DFT results

At the r2SCAN+rVV10 level, Hg5Ga2Se8 [No. 119] shows a volume of the conventional unit cell (30 atoms) of 810.6 Å³ and a volume per atom of 27.02 Å³.